Computed values

According to CHGNet 0.3.0 (machine-learned potential), tetrataenite (NiFe) has a unit cell volume of 22.38 Å³ and a number of formula units Z of 1.

According to PET-MAD-S 1.6 (machine-learned potential), ordered Si$_{0.5}$Ge$_{0.5}$ in Imm2 has a unit cell volume (12 atoms) of 256.7 Å³.

According to hybrid DFT (HSE06), NbZrCN in R3m has a unit cell volume (hexagonal axes, Z = 3) of 138.3 Å³.

At the r2SCAN+rVV10 level, K$_{6}$InS$_{4}$Cl in P6$_{3}$mc shows a unit cell volume of 679.2 Å³ and a number of atoms in the cell of 24.

At the DFT (PBEsol) level, TaNb$_{2}$C$_{3}$ in P-6m2 shows a unit cell volume of 155.0 Å³, a number of formula units Z of 2 and a volume per atom of 12.91 Å³.

At the hybrid DFT (HSE06) level, La$_{2}$Zn$_{2}$CdGa$_{2}$ in C2/m shows a unit cell volume of 320.0 Å³ and a number of atoms in the cell of 14.

According to r2SCAN+rVV10, Sr$_{4}$Pt in Cmce has a unit cell volume of 902.2 Å³ and a number of formula units Z of 4.

According to rVV10, Ga$_{2}$B$_{4}$N$_{5}$As in Cm has a unit cell volume (24 atoms) of 322.5 Å³.